| compound | space group | method | electronic density of states N(EF) with SO coupling [per eV per atom] | cohesive energy Ec including the spin-orbit interaction [eV/atom] |
|---|---|---|---|---|
| NiRu2Ir2 | C2/c | DFT (r2SCAN) | 1.06 | 5.90 |